DFT results

Calculations on cubic Fe64RhSi63 in Pm-3m with r²SCAN yield a mean atomic volume of 10.2 Å^3/atom.

With LDA, we obtain for ZnTl3AsSe4 in P1 (+1% biaxial strain in the (001) plane) (remark: doubtful: the gap is so narrow that the bands may be crossed or inverted) a calculated energy band gap of 0.10 eV.

Calculations on the (311) surface of cubic K2SnBr6 in Fm-3m (ending in Br (out of KBr3) over KBr2 (out of KBr3) and Sn, from the bulk band edges) with r2SCAN+rVV10 yield a VBM depth below vacuum of 6.87 eV.

With r²SCAN, we obtain for Sn-119 Mossbauer data on trigonal Hf3TiSn2C2 in P3m1 an average isomer shift relative to CaSnO3 or SnO2 of 2.02 mm/s.

Calculations on Sn 3d in orthorhombic CaSn2O3 in Pnma (reference: white tin, in space group 141) with r²SCAN yield an EB referred to the valence-band maximum (VBM) of 485.21 eV, a core-level binding energy shift of 0.31 eV, an initial-state core-level shift of -1.16 eV and a relaxation contribution to the binding energy shift of 1.47 eV.

With r2SCAN+U+rVV10, we obtain for triclinic RbAg2MnCl8 in P-1 a m*h (∥ [10−1]) of 1.3 m_e and an effective hole mass at 5 degrees from the direction perpendicular to the a–c plane of 47 m_e.

With r²SCAN, we obtain for tetragonal Y2CrPt4Ge3 in P-4m2 a net magnetic moment μ of 0.00 μ_B/atom.

Calculations on Hf3NiPd3As4 in Pm with r²SCAN yield an elastic stiffness C11 of 183 GPa, an elastic stiffness C12 of 107 GPa, an elastic stiffness C13 of 93.0 GPa, an elastic stiffness C22 of 212 GPa, an elastic stiffness C23 of 114 GPa and an elastic stiffness C33 of 245 GPa.

With r2SCAN+DMFT at 600 K with a fixed double counting, we obtain for Fe5Ni6Ga in P-3m1 (double counting: fixed, kelvin: 600) a smaller of the magnetic-ion shares of the valence and conduction band edge states in DMFT, taken as 0 when no gap exists or a wide band sets it of 0.00 %.

With r²SCAN, we obtain for KPuF4 in P4/mmm a Pu-projected spin moment magnitude from a calculation with spin-orbit coupling of 4.33 Bohr magnetons.

Calculations on NiMnTe in F-43m with r²SCAN yield a real part of the relative permittivity at 633 nm of 18 and an absorptive part ε2 of the complex permittivity for 633 nm light of 12.

With MACE-MPA-0 (machine-learned potential), we obtain for L12 AuNi3 (on the lattice of AuCu3) a lowest optical phonon frequency at Γ (imaginary shown as negative) of 100.8 cm⁻¹.

Calculations on cubic NiRhF6 in Fm-3m with HSE06 yield a highest Ni on-site moment magnitude within atom-centered spheres of 1.76 Bohr magnetons and a highest Rh on-site moment magnitude within atom-centered spheres of 0.66 Bohr magnetons.

Calculations on monoclinic KPbBeBr5 in C2/c with r2SCAN+rVV10 yield an EFG Vzz (Be) of -0.03 ×10²¹ V/m², a ηQ(Be) of 0.56, a magnitude of the Be quadrupole coupling constant of 0.038 MHz and a frequency of the uppermost Be NQR line of 0.020 MHz.

Calculations on orthorhombic BaMg2Rh in Cmcm with r²SCAN yield an electronic density of states at the Fermi level N(EF) of 0.60 per eV per atom.

With r2SCAN with spin–orbit coupling, we obtain for BiAlO3 in P4mm a spin splitting ΔEVB of 23 meV, a VB spin-splitting coefficient α of 0.48 eV Å, a CB spin splitting of 3 meV and a coefficient α of the linear-in-k spin splitting in the conduction band of 0.13 eV Å.

Calculations on Li2MnV(PO4)2F2 in P-1 with r2SCAN+U yield a mean net atomic charge of Li from Bader analysis of 0.91 e, a mean net atomic charge of Mn from Bader analysis of 1.98 e, a mean net atomic charge of V from Bader analysis of 2.08 e, a mean net atomic charge of P from Bader analysis of 3.89 e, a mean net atomic charge of O from Bader analysis of -1.51 e and a mean net atomic charge of F from Bader analysis of -0.79 e.

With r2SCAN+D3(BJ)-ATM, we obtain for tetragonal SrCdBiF in P4/nmm (-2% uniaxial strain along [110]) an elastic strain energy of 1.433 meV atom⁻¹ and a stress along the uniaxial loading direction (positive for tension) of -0.957 GPa.

Calculations on trigonal VWCN in P3m1 (+1.6% uniaxial strain along [11-20]) with GGA-PBEsol (remark: doubtful: the differences between the cells may be largely numerical noise or rounding) yield a Drude plasma energy ħω_p averaged over directions of 2.143 eV and a direction-averaged ρλ of 32.52 10⁻¹⁶ Ω m².

With HSE06, we obtain for monoclinic Ca8Mn8HfSi7O32 in Cm a ΔEf of -2.81 eV per atom.

Calculations on orthorhombic CdZn2SSe2 in Imm2 with PBE0 yield a calculated energy band gap of 2.86 eV.

Calculations on electrons in HfCoAs in Pnma with HSE06 with spin–orbit coupling yield a maximum S²σ/τ at 300 K of 5.2 ×10¹⁰ W/(m K² s), a maximum S²σ/τ at 600 K of 12 ×10¹⁰ W/(m K² s) and a maximum S²σ/τ at 900 K of 19 ×10¹⁰ W/(m K² s).

Calculations on an isolated sheet of monoclinic Sn4GeS4Se6 in Cm (2 layers) with PET-MAD-S 1.6+D3(BJ) (machine-learned potential) yield a cleavage energy of 0.33 J/m^2.

Calculations on ZnSe0.125Te0.875/MgS0.5Se0.0625Te0.4375 on ZnSe0.125Te0.875(001) with HSE06 with spin–orbit coupling yield a conduction band lineup (second layer measured from the first layer) of 0.146 eV, a valence band lineup (first layer measured from the second layer) of 0.876 eV, a calculated Eg(first layer) of 1.898 eV and a calculated Eg(second layer) of 2.920 eV.

Calculations on hexagonal CaBi in P6_3/mmc with r²SCAN yield a superconducting energy gap of 0.022 meV, a relative variation of the superconducting energy gap Δ of 260 %, a London length λL of 49 nm, a coherence length in the superconducting state of 7300 nm, a Sommerfeld constant γ including the electron-phonon factor (1 + λ) of 1.7 mJ/(K² mol of formula units) and a density of states at the Fermi level for both spins of 0.26 per eV per atom.

Calculations on tetragonal Fe2CoNiPd4P4 in I-42m with MACE-MPA-0 (machine-learned potential) (remark: without LO-TO splitting) yield a highest phonon wavenumber at q = 0 (without LO–TO splitting) of 393 cm⁻¹.

Calculations on orthorhombic Ti4N in Cmmm with PBEsol+DMFT at 600 K with a fixed double counting, paramagnetic yield a DMFT gap in the paramagnetic phase of 0.0 eV, a DMFT mass enhancement of 1.20, a γ per formula unit (DMFT) of 8.4 mJ/(mol K²), a largest instantaneous local magnetic moment along one axis from DMFT of 1.62 Bohr magnetons and a maximum persistent local magnetic moment along one axis in the paramagnetic state (DMFT) of 0.14 Bohr magnetons.

Calculations on the (010) γ-Ca2SiO4 surface (terminated by a half layer of Ca, with O beneath) with r²SCAN yield a specific surface energy of 1.24 J/m^2.

With r2SCAN with spin–orbit coupling, we obtain for hole carriers in orthorhombic IrSbSe in Pca2_1 (remark: The undoped crystal's own electrons and holes change the coefficient by 10 μV/K or more up to 10¹⁸ per cm³ at 900 K, and the second set's often at heavier doping and lower temperature too. Those values hang on the gap, and on giving electrons and holes the same relaxation time. r2SCAN usually makes a gap too narrow. HSE06 gives these bands a gap of 1.55 eV) a Seebeck coefficient S at T = 600 K and doping concentration 1e+18 cm⁻³ of 722 μV K⁻¹, a Seebeck coefficient S at T = 600 K and doping concentration 1e+19 cm⁻³ of 524 μV K⁻¹, a Seebeck coefficient S at T = 600 K and doping concentration 1e+20 cm⁻³ of 328 μV K⁻¹ and a Seebeck coefficient S at T = 600 K and doping concentration 1e+21 cm⁻³ of 145 μV K⁻¹.

With GGA-PBEsol, we obtain for triclinic InPSSe3 in P1 a mean atomic volume of 26.4 Å^3/atom.

Calculations on hexagonal Ti3Fe2Zn3 in P-62m with r2SCAN with spin–orbit coupling yield a magnetic anisotropy energy density of -0.78 MJ/m³, a magnetic anisotropy energy (MAE) of -0.28 meV per magnetic atom and a net spin magnetization of 0.05 T.

In experiments on undoped CsK2Sb (Fm-3m), the band gap is 1.0 eV. With HSE06, we obtain for a substitutional Na impurity at the Cs site in cubic CsK2Sb (1 in 8) a calculated largest eigenvalue gap in the neighborhood of the Fermi level of 1.067 eV and a calculated occupied-unoccupied gap of 1.067 eV.